FrNa3Li12Ge4O16 [I4/m] / r2SCAN / energy above the ground-state hull: 6 meV/atom / mass density: 3.77 g cm⁻³ / heat of formation with spin-orbit effects included: -2.066 eV per atom
Ti3NiRhIrGa3 [P-6] / r2SCAN / number of electrons in occupied 5d states per Ir atom: 7.9 / centre of gravity of the occupied Ir 5d states with respect to the Fermi energy: -3.52 eV / number of electrons in occupied 4s states per Ga atom: 1.2 / centre of gravity of the occupied Ga 4s states with respect to the Fermi energy: -7.11 eV / number of electrons in occupied 4p states per Ga atom: 2.5 / centre of gravity of the occupied Ga 4p states with respect to the Fermi energy: -3.33 eV
Hf2TaRu5Si2 [P4/mbm] / r2SCAN / DOS(EF) (with SOC): 0.34 per eV per atom / cohesive energy with SOC: 6.71 eV per atom
amorphous Ga23Te77 / r²SCAN+rVV10 (remark: a learned potential made the glass) / ρ: 5.46 g cm⁻³
Rb2LaSbTe3S [Pm] / evGW@r²SCAN / calculated bandgap energy: 2.6 eV
CoRh3Bi4S4 [R3] / evGW@r²SCAN / calculated smallest direct gap: 1.291 eV
MoMnInC [P-3m1] / r2SCAN / L*: 77 / redness (a*): -1 / b* value: 6 / C*: 6
L12 Cu3Ag [Pm-3m] / r2SCAN / mean Bader basin volume V_Bader of Cu: 12.1 Å³ / mean Bader basin volume V_Bader of Ag: 15.6 Å³